r2SCAN+U+rVV10 run on Rb3MnCr2Cl9 (P-3m1) finished: nearest-neighbour bond length d(Cr–Cl) = 2.47 Å, nearest-neighbour bond length d(Mn–Cl) = 2.51 Å, nearest-neighbour bond length d(Rb–Cl) = 3.51 Å
r2SCAN run on BiGaSeO6 (P-31c) finished: nearest-neighbour bond length d(Se–O) = 1.81 Å, nearest-neighbour bond length d(Ga–O) = 1.97 Å, nearest-neighbour bond length d(Bi–O) = 2.38 Å
r2SCAN run on FeRhIrZn (F-43m) finished: nearest-neighbour bond length d(Fe–Ir) = 2.59 Å, nearest-neighbour bond length d(Fe–Rh) = 2.59 Å, nearest-neighbour bond length d(Rh–Zn) = 2.59 Å
r2SCAN run on GdRuSi (P4/nmm) finished: nearest-neighbour bond length d(Ru–Si) = 2.41 Å, nearest-neighbour bond length d(Gd–Ru) = 3.01 Å
r2SCAN run on NiSiSe (Pca21) finished: nearest-neighbour bond length d(Ni–Si) = 2.30 Å, nearest-neighbour bond length d(Si–Se) = 2.37 Å
r2SCAN run on B19 TiAu (Pmma) finished: nearest-neighbour bond length d(Ti–Au) = 2.83 Å
r2SCAN+rVV10 run on Na3UTe4 (P2/c) finished: nearest-neighbour bond length d(U–Te) = 2.92 Å, nearest-neighbour bond length d(Na–Te) = 3.11 Å
r2SCAN run on ScAsO4·H2O (P-1) finished: nearest-neighbour bond length d(H–O) = 0.98 Å, nearest-neighbour bond length d(As–O) = 1.66 Å, nearest-neighbour bond length d(Sc–O) = 1.99 Å